Calculated properties

[r2SCAN] K3DyF6 (space group P3m1) (remark: 4f moments left out): magnetic moment = 0.0 μB per atom
[r2SCAN] U2ZrS5 (space group Pnma): magnetic moment = 0.8 μB per atom
[PBEsol] Li3Hg5Bi (space group P-62m): magnetic moment = 0.0 μB per atom
[r2SCAN] Mn5Ir (space group Cmmm): magnetic moment = 0.5 μB per atom
[r2SCAN] Ba2ZnIrO6 (space group Fm-3m): magnetic moment = 0.0 μB per atom
[r2SCAN+rVV10] Li5GeAs3 (space group C2/c): magnetic moment = 0.0 μB per atom
[r2SCAN] Sn5Sb6 (space group P4/nmm): magnetic moment = 0.0 μB per atom
[r2SCAN+U] Ca2RhPuO6 (space group P21/c): magnetic moment = 0.3 μB per atom
[r2SCAN+U] Ba6Cu11F34 (space group P-1): magnetic moment = 0.0 μB per atom
[r2SCAN] Fe2Pd4Au3 (space group C2/m): magnetic moment = 0.8 μB per atom
[r2SCAN] CsNpO2(CO3) (space group P6_3/mmc): magnetic moment = 0.0 μB per atom
[PBEsol] Mo2VC (space group P6_3/mmc), fixed Ti2VC cell: magnetic moment = 0.1 μB per atom
[r2SCAN] Rb3Sr2CeO6 (space group C2/m): magnetic moment = 0.1 μB per atom
[r2SCAN+U] Pu2O(AsO4)2 (space group C222_1): magnetic moment = 0.6 μB per atom
[r2SCAN+rVV10] LiBiO2(OH)2 (space group C2/c): magnetic moment = 0.0 μB per atom
[r2SCAN] Y3ZnIn3 (space group C2/m): magnetic moment = 0.1 μB per atom
[r2SCAN] ScTi3V4Mo4B8C4 (space group Cmmm): magnetic moment = 0.0 μB per atom
[r2SCAN] Sc2GeSe4 (space group R-3m): magnetic moment = 0.0 μB per atom
[r2SCAN+rVV10] Cs4ThNp3Se8 (space group R-3m): magnetic moment = 0.8 μB per atom
[r2SCAN+rVV10] SiB2CS2 (space group P3m1): magnetic moment = 0.0 μB per atom
[r2SCAN] LiGa2Ge2 (space group P3m1): magnetic moment = 0.0 μB per atom
[r2SCAN+rVV10] V2MoSe4Te2 (space group P3m1), fixed Ta2MoSe4Te2 cell: magnetic moment = 0.2 μB per atom
[r2SCAN] YGa3N4 (space group Pca21): magnetic moment = 0.0 μB per atom
[r2SCAN] MoCr2Ir5 (space group Fmm2): magnetic moment = 0.0 μB per atom